First-principles data

| Formula | Space group | Case | Method | Result |
|---|---|---|---|---|
| GdCoSi | P4/nmm | - | r²SCAN | rms displacement along one axis at 0 K (Gd) 0.033 Å; rms displacement along one axis at 0 K (Co) 0.038 Å; rms displacement along one axis at 0 K (Si) 0.047 Å |
| Ge1 O5 Y2 | P21/c, No. 14 | at 300 K | r²SCAN | frequency below which heat is carried (50%) 60 cm-1; frequency below which heat is carried (90%) 164 cm-1 |
| Ag5 Cu3 | P4/mmm, No. 123 | - | r²SCAN | formation energy 0.04 eV/atom |
| Ag2 Ce1 K2 S4 | C2/m, No. 12 | -1.5% uniaxial strain along [001] | HSE | calculated band gap 1.41 eV |